Simulation summary

r2SCAN+rVV10 gives orthorhombic La4Sb2TeS (space group Imma, no. 74) a density of states at the Fermi level of 0.41 per eV per atom.

r2SCAN+rVV10 shifted to the HSE06 gap gives monoclinic AgCd5Cl12 (space group C2/m, no. 12) a theoretical onset energy in excess of the band gap Eg of 0.02 eV, an absorption threshold for vertical transitions at α = 10 μm⁻¹ of 3.28 eV, an α at 589 nm (direct transitions only) of 0.20 per μm and an ideal solar cell efficiency for a 0.5 μm thick absorber with direct absorption only of 18.1 %.

r2SCAN+rVV10 gives orthorhombic Cs2NaPbBr5 (space group Cmc2_1, no. 36) a ⟨V_Bader⟩(Cs) of 38.3 Å³, a ⟨V_Bader⟩(Na) of 10.6 Å³, a ⟨V_Bader⟩(Pb) of 26.2 Å³ and a ⟨V_Bader⟩(Br) of 43.8 Å³.

HSE06 with spin–orbit coupling gives electron carriers in triclinic ZnIn2TeS3 (space group P1, no. 1) a peak thermoelectric power factor per relaxation time at 900 K for a thermopower magnitude of 100 μV/K or more of 9.0 ×10¹⁰ W/(m K² s).

r2SCAN+rVV10 gives orthorhombic Na2S5(011) on cubic Si(100) an interfacial work of separation of 1.43 J/m^2, a minimum interfacial distance of 2.06 Å and a dipole-induced potential shift at the interface of -0.312 eV.

TM predicts that orthorhombic gallium orthovanadate (space group Cmcm, no. 63) has an average volume per atom of 11.5 Å³/atom.

r²SCAN gives rhombohedral Ba7Ti2Ta4O21 (space group R-3m, no. 166) a constant-volume specific heat (Cv, 298 K) of 0.322 J/g·K.

When Tm2O3 (Mn2O3 type, Ia-3) is measured, the density is 8.889 g/cm³ (293 K, X-ray). r²SCAN predicts that monoclinic thulium sesquioxide (remark: 4f levels left out) has an energy above the convex hull of 38 meV atom⁻¹ and a ρ_calc of 9.93 g cm⁻³.

r²SCAN predicts that monoclinic Sr4Cu2Zn3 (space group C2/m, no. 12) has a Vzz(Cu) of 3.92 ×10²¹ V/m², a quadrupole asymmetry parameter for copper of 0.04, a Cu NQCC (absolute value) of 20.8 MHz and a highest-frequency Cu NQR line of 10.4 MHz.

r²SCAN predicts that tetragonal Pr5Ir4Sn10 (space group P4/mbm, no. 127) has a 5d-projected local density of states at the Fermi level per eV per praseodymium atom of 0.57, a 5d-projected local density of states at the Fermi level per eV per iridium atom of 0.44, a 5s-projected local density of states at the Fermi level per eV per tin atom of 0.034 and a 5p-projected local density of states at the Fermi level per eV per tin atom of 0.26.

r²SCAN gives monoclinic Ni3In2O6 (space group C2/m, no. 12) a bulk modulus K of 152 GPa.

r²SCAN gives orthorhombic RbTaTeO6 (space group Imma, no. 74) an energy above the convex hull of 0.0 meV atom⁻¹, an atomization energy per atom of 5.26 eV atom⁻¹, a ρ_calc of 5.99 g cm⁻³ and a formation energy per atom including spin-orbit coupling of -2.138 eV atom⁻¹.